Computed values

NPdSc3 [Cmcm, no. 63] by r2SCAN → E_f -1.19 eV per atom
LaTlI [P-3m1] by r2SCAN+rVV10+SOC → reciprocal of the direction-averaged inverse hole effective mass 0.319 m₀
AgCuIn2Se2Te2 [C2, no. 5], (11-1)-oriented surface, Ag-terminated, with Te beneath and, on the other side, Se-terminated, with In beneath by r2SCAN+rVV10 → surface energy averaged over both terminations 0.45 J m-2, average isotropic surface stress (positive = tensile) 0.2 N/m
Cu2MgIn2S5 [Cm] by r2SCAN (remark: signs depend on the cell's orientation) → d11 coefficient -2.3 pC/N, d12 coefficient 0.6 pC/N, d13 coefficient 1.5 pC/N, d15 coefficient 6.5 pC/N, d24 coefficient -10.0 pC/N, d26 coefficient -0.1 pC/N
CoCr3V4 [Pmmm, no. 47] by r2SCAN → average atomic basin volume of vanadium from Bader analysis 11.0 Å^3, average atomic basin volume of chromium from Bader analysis 13.5 Å^3, average atomic basin volume of cobalt from Bader analysis 15.1 Å^3
Ba8SSe3Te4 [R-3m, no. 166], at 600 kelvin by r2SCAN+rVV10 → κL 1.8 W/(m K), lattice contribution to thermal conductivity in the isotopically pure limit 1.9 W/(m K), phonon thermal conductivity κph in grains of size 100 nm 1.5 W/(m K), phonon thermal diffusivity Dph 1.7 mm²/s, volumetric specific heat at constant volume 1.06 MJ/(m³ K), heat-capacity-weighted relative anharmonic linewidth (% of phonon frequency) 3.8
C13H11ClN2O2 [P2_1, no. 4] by r2SCAN+rVV10 → nitrogen 2p occupation number per atom 2.7, mean energy of the filled nitrogen 2p states measured from the valence band edge -5.42 eV, chlorine 3p occupation number per atom 5.1, mean energy of the filled chlorine 3p states measured from the valence band edge -3.30 eV
GaAs0.875P0.125/AlAs0.6875P0.3125 on AlAs0.6875P0.3125(001) by HSE06 + SOC → barrier height for electrons going from GaAs0.875P0.125 to AlAs0.6875P0.3125 -0.175 eV, barrier height for holes going from GaAs0.875P0.125 to AlAs0.6875P0.3125 0.696 eV, theoretical Eg(GaAs0.875P0.125) 1.49 eV, theoretical Eg(AlAs0.6875P0.3125) 2.01 eV
AsTe2 [P21] by r2SCAN+rVV10 → tellurium 5p occupation number per atom 4.1, mean energy of the filled tellurium 5p states measured from the valence band edge -2.50 eV
Cd3PbSe4 [Pm-3m, no. 221], with the lattice vectors of Cd3PbS4 by r2SCAN → ⟨dNN⟩ 2.798 Å, mean Se-site bond distance (CN = 6) 2.798 Å
Hf3Os on amorphous Al2O3 by r2SCAN (remark: a learned potential made the glass) → work function of the metal surface exposed by separating the interface 3.389 eV, work of separation W_sep without relaxation 3.513 J m-2
AuV gate electrode on a-ZrO2 by r2SCAN (remark: a learned potential made the glass; this method failed a lab check: effective work function on HfO₂) → EWF 4.21 eV
GeLa2Sb [Cmcm, no. 63] by r2SCAN+rVV10 (remark: metallic, and in good metals electrons carry most of the heat) → Pugh ratio (K/G) 1.82, compressional wave velocity 4.02 km/s, S-wave velocity VS 2.27 km/s, average elastic wave velocity vm 2.52 km/s, Debye temp. 238 K, κph,min 0.48 W/(m K)
Hf2ZrAlN [Cmcm] by r2SCAN → magnetic moment 0.00 μB/atom
Ca2NaO4Tl [Imma, no. 74] by r2SCAN + SOC → spin splitting of the valence band 0.00 meV, valence-band spin-splitting strength αv 0.00 eV Å, conduction-band spin splitting 0.00 meV, coefficient α of the linear-in-k spin splitting in the conduction band 0.00 eV Å
CaMg14NiO16 [P4/mmm] by r2SCAN+U → magnetic moment 0.00 μB/atom
B2Co3Tb [P6/mmm, no. 191], (0001)-oriented surface, TbB2-terminated, with 3 Co beneath by r2SCAN → E_vac − EF 2.93 eV
IrSi3P2 [P1] by r2SCAN → elastic tensor component C11 261 GPa, elastic tensor component C12 90.8 GPa, elastic tensor component C13 99.1 GPa, elastic tensor component C22 312 GPa, elastic tensor component C23 59.9 GPa, elastic tensor component C33 218 GPa
Ga2Ir2La [I4/mmm, no. 139], (001)-oriented surface, La-terminated, with Ga beneath by r2SCAN → E_vac − EF 2.12 eV
BaCrCsO4 [P2_1/m, no. 11] by r2SCAN+U → effective mass of electrons 5.20 m₀
CuMgO2 [Cmme, no. 67], Li dopant on a Cu site, 1 out of 8 by r2SCAN → average DOS within approximately ±0.4 eV of the Fermi level 0.237 states/eV per atom
BeOs4Ti5 [P4/mmm, no. 123], 189Os Mössbauer spectrum by r2SCAN → ⟨δ⟩ relative to a ¹⁸⁹Ir Mössbauer source -1.15 mm/s
La2O7Si2 [C2/m, no. 12] by SevenNet-l3i5+D3(BJ) (machine-learned potential) (remark: without LO-TO splitting) → highest optical phonon frequency at Γ 1014 cm-1
KNaTlPO4 [I-4] by HSE06+BSE → binding energy Eb of the lowest-energy direct exciton 1.037 eV, E_opt (first bright exciton) 3.874 eV, index of refraction at 589 nm (excitons included) 1.956
Eu2O7SrTi2 [I4/mmm, no. 139] by r2SCAN → energy separation to the next valence band of the same spin 0.00 eV
ordered Mg0.5Hg0.5Se [P2_1/m, no. 11] by r2SCAN+rVV10 → volume 24.2 Å³/atom
HfNbCu2 [P3m1] by r2SCAN → magnetic moment 0.00 μB/atom
Cr2MnZr [F-43m, no. 216] by PBEsol → average DOS within approximately ±0.2 eV of the Fermi level 0.706 states/eV per atom, avg. Fermi velocity vF 3.943 10⁵ m/s, polycrystalline shear modulus in the Voigt-Reuss-Hill approximation 72.16 GPa, isotropic Young's modulus in the Voigt–Reuss–Hill (VRH) scheme 194.0 GPa, C11 394.0 GPa, C12 114.6 GPa
CoO6RhSr2 [C2/m, no. 12] by HSE06 → theoretical energy gap for one spin direction 3.23 eV
Bi2Ca [C2/m, no. 12] by r2SCAN+rVV10, for the best-conducting or the mean polarisation → energy of the lowest-lying plasmon mode for the most conducting or the mean polarization 13.31 eV
NNi6Pd2 [Fm-3m, no. 225], (111)-oriented surface, d_slab = 4.2 Å by BLYP (remark: doubtful: it includes the strain energy of another functional's geometry) → surface energy σ 1.36 J m-2
CaGe2O6Zn [C2/c, no. 15] by HSE06 → theoretical Eg (direct) 4.88 eV, theoretical band gap in the presence of spin-orbit coupling 4.88 eV